{"formula": "cobalt boride (CoB)", "sg": "No. 62", "xc": "MACE-MPA-0 (machine-learned potential)", "frequency of the lowest Γ-point optical mode (negative values denote imaginary frequencies) [cm⁻¹]": 176.8}
{"formula": "Ca5Ga4", "sg": "C2/m", "xc": "DFT (r2SCAN)", "remark": "metallic, and in good metals electrons carry most of the heat", "K/μ": 1.64, "longitudinal sound velocity [km/s]": 4.49, "shear-wave speed cs [km/s]": 2.60, "Debye velocity [km/s]": 2.89, "Debye temperature TD [K]": 286, "κ_min [W/m·K]": 0.60}
{"formula": "AlIr2Sn2", "sg": "P-3m1", "xc": "DFT (r2SCAN)", "electronic density of states near the Fermi level (within about 0.2 eV) [states/eV per atom]": 0.233, "polarization-averaged intraband plasma energy [eV]": 4.415, "in-plane Drude plasma frequency [eV]": 4.866, "c-axis Drude plasma frequency [eV]": 3.335, "ρ × λ (directional average) [10⁻¹⁶ Ω m²]": 20.88, "basal-plane ρλ [10⁻¹⁶ Ω m²]": 17.50}
{"formula": "CsBaPuO4", "sg": "I4mm", "xc": "DFT (r2SCAN)", "electron effective mass in the ab plane [m₀]": 6.7}
{"formula": "lithium magnesium tin sulfide (Li₂MgSnS₄)", "sg": "No. 31", "xc": "r2SCAN+rVV10", "theoretical Eg^dir [eV]": 2.84}
{"formula": "Zr₅Cu₄Zn intermetallic", "sg": "No. 123", "xc": "DFT (r2SCAN)", "net magnetization [T]": 0.19, "spin polarization of the density of states at the Fermi level [%]": -3}
{"formula": "Sr₄N₂HI", "sg": "No. 166", "xc": "optB88-vdW", "frequency of the lowest Γ-point optical mode (negative values denote imaginary frequencies) [cm⁻¹]": 46.25}
{"formula": "silver zinc lead selenide (Ag₂ZnPbSe₄)", "sg": "No. 82", "xc": "HISS+SOC", "theoretical smallest valence-to-conduction band gap at the same k-point [eV]": 0.456}
{"formula": "FeNi₅Pd₆ intermetallic", "sg": "No. 10", "xc": "DFT (r2SCAN)", "average volume per atom [A^3/atom]": 13.1}
{"formula": "MgSiAsP", "sg": "No. 24", "case": "lithium-on-magnesium substitution (Li_Mg), in the growth that favours it most", "xc": "r2SCAN with HSE06 band edges", "formation energy with the Fermi level at midgap [eV]": 0.56}
{"formula": "scandium aluminum vanadium oxide (ScAlV₂O₆)", "sg": "No. 1", "xc": "r2SCAN+U", "E_hull [meV per atom]": 51, "calculated density [g/cc]": 4.42}
{"formula": "Ni₄Pt₃ intermetallic", "sg": "No. 139", "xc": "DFT (r2SCAN)", "elastic shear modulus [GPa]": 94.7, "elastic modulus [GPa]": 250, "Poisson's ratio": 0.32, "calculated density [g/cc]": 15.3, "bulk modulus under hydrostatic loading [GPa]": 232, "elastic anisotropy index Aᵁ": 0.83}
{"formula": "Pb2HgTe2Cl2", "sg": "C2/m", "xc": "DFT (r2SCAN)", "calculated density [g/cc]": 6.795, "nearest-neighbor distance averaged over all atoms [angstrom]": 2.898, "lattice constant a [angstrom]": 14.48, "cell length b [angstrom]": 4.527, "unit-cell parameter c [angstrom]": 7.983, "conventional unit cell angle β [°]": 118.5}
{"formula": "SrMgPdGe2", "sg": "I-4m2", "case": "In substituting for Pd, 1 in 5", "xc": "DFT (PBEsol)", "substitution energy E_sub [eV]": 0.67}
{"formula": "BaAuTeF", "sg": "No. 129", "case": "hole transport", "xc": "HSE06 with spin–orbit coupling", "peak relaxation-time-normalized power factor at room temperature [×10¹⁰ W/(m K² s)]": 5.6, "peak relaxation-time-normalized power factor at 600 K [×10¹⁰ W/(m K² s)]": 13, "peak relaxation-time-normalized power factor at 900 K [×10¹⁰ W/(m K² s)]": 24}
{"formula": "InGa3PSb3", "sg": "Pmm2", "xc": "PET-MAD-S 1.6 (machine-learned potential)", "maximum zone-centre vibrational frequency of the computational cell [cm⁻¹]": 321.9}